Formula	Symmetry	Theory	Result
KBeB3N4	C2, No. 5	r²SCAN	cell volume V 242.5 Å³; number of atoms in the cell 18
Ti2RhGa3	P6_3/mmc, No. 194	r²SCAN	cell volume V 183.8 Å³; number of formula units Z 2
HgZnCdSe3	Cc, No. 9	PBEsol	cell volume V (Z = 4) 629.3 Å³
Nb5Sn2Te2	C2/m, No. 12	r2SCAN+rVV10	cell volume V 382.0 Å³; number of atoms in the cell 18
GaAl2NAs2	P3m1, No. 156	PBE	cell volume V 114.0 Å³; number of formula units Z 1
W2Ru2Cu3Ni	Cm, No. 8	r²SCAN	cell volume V (32 atoms) 416.2 Å³
In5N2As3	I-4m2, No. 119	r2SCAN+D3(BJ)-ATM	cell volume V 443.8 Å³; number of formula units Z 2; volume per atom 22.19 Å³
CuTe	P6_3/mmc, No. 194	revPBE	cell volume V 319.7 Å³; number of atoms in the cell 12; volume per atom 26.64 Å³
Mg6Ni3Fe2O12	C2/m	r2SCAN+U	cell volume V (46 atoms) 441.6 Å³
Li8GeO6	P63cm	PBEsol	cell volume V 278.9 Å³; number of atoms in the cell 30
InSn2Sb	R3m, No. 160	PET-OMAD-S (machine-learned potential)	cell volume V (hexagonal axes, 12 atoms) 337.3 Å³
Ta2Co2Ir	P4/mbm	r²SCAN	cell volume V 140.3 Å³; number of formula units Z 2